First-principles data

r2SCAN+U gives TmMnO3 [Pnma] an electron effective mass m_e* along the b direction of 0.81 m_e, a c-axis electron effective mass of 2.5 m_e and an electron effective mass along [100] of 3.6 m_e.
r²SCAN predicts that AcAl(PO4)2 [C2/m] has an electron effective mass m_e* along the b direction of 0.52 m_e, an effective mass m_n* for electrons 2° away from [101] of 0.59 m_e and an effective mass m_n* for electrons 8° away from [10−1] of 0.66 m_e.